orthorhombic PtTa (Pmma)
functional: EAM (force field)
remark: doubtful: it relaxed to a cell whose proportions differ from the given one's by over 8%
cell volume (4 atoms): 66.78 Å³
volume per atom: 16.69 Å³

orthorhombic AsIn3N2 (Imm2)
functional: DFT-PBEsol
cell volume (Z = 2): 226.0 Å³

2H-zinc(II) sulfide
functional: DFT (r2SCAN)
cell volume (Z = 2): 77.86 Å³

Sc5GeSeS4 (C2/m)
functional: DFT (r2SCAN)
cell volume: 446.4 Å³
number of formula units Z: 2
volume per atom: 20.29 Å³

orthorhombic As4BGa4N (Imm2)
functional: DFT-PBEsol
cell volume: 367.9 Å³
number of formula units Z: 2
volume per atom: 18.39 Å³

Sr2Cu7Al12 (P-3)
functional: DFT (r2SCAN)
cell volume (Z = 1): 352.0 Å³

cubic Cu6Na4P16Zn (I-43m)
functional: DFT-PBEsol
cell volume: 907.7 Å³
number of atoms in the cell: 54

CdI2-type hafnium(IV) selenide
functional: PET-OMAD-S+D3(BJ) (machine-learned potential)
cell volume: 67.56 Å³
number of formula units Z: 1
volume per atom: 22.52 Å³

Rb2SrCaAsP (Pm)
functional: DFT (r2SCAN)
cell volume: 435.9 Å³
number of atoms in the cell: 12

trigonal Ca9Ir (P-3m1)
functional: DFT (r2SCAN)
cell volume (10 atoms): 402.4 Å³
volume per atom: 40.24 Å³

orthorhombic La2MgZn2 (Cmmm)
functional: DFT (r2SCAN)
cell volume (10 atoms): 264.8 Å³

Li3NbTeS3 (R3m)
functional: PET-OMAD-S (machine-learned potential)
cell volume (hexagonal axes, Z = 3): 682.2 Å³